Calculated properties

Q: What does HISS give for neutral interstitial manganese in MnAu7 (#139) (simulation box of 32 atoms)?
A: The near-Fermi-level density of states (DOS, window half-width ≈ 0.4 eV) is 0.237 states/eV per atom, the near-EF spin polarization is -1.82 %, the net spin magnetic moment per cell is 4.448 μ_B and the largest single-site spin moment (m_max) is 4.553 μ_B.

Task: estimate the r2SCAN+D3(BJ) result for NbW2MoS8 (Imm2).
Answer: near-Fermi-level density of states (DOS, window half-width ≈ 0.4 eV) 0.272 states/eV per atom